Computed values

Crystal	Space group	Functional	Remark	Result
Ag2CrF5	Immm	r2SCAN+U	-	magnetic moment 0.00 μB/formula unit
Rb2TiOs3O12	C2	r2SCAN	-	magnetic moment per formula unit 1.00 μB
MoW2Co	Ama2	PBEsol+SOC	another spin order may be lower	magnetic moment 1.26 μB per formula unit
TlBa3US6	R-3c	r2SCAN+rVV10	-	magnetic moment per formula unit 0.00 μB
CuMg2IrO6	P21/c	r2SCAN	-	total magnetic moment per formula unit 0.00 μB
NaErCl4	P2/c	r2SCAN	4f moments left out	net magnetic moment 0.00 μB per formula unit
WMo2Se2S16	P312	HSE06+D3	-	total magnetic moment per formula unit 0.00 μB
Y3GaC	Pm-3m	r2SCAN	-	net magnetic moment per formula unit 0.00 μB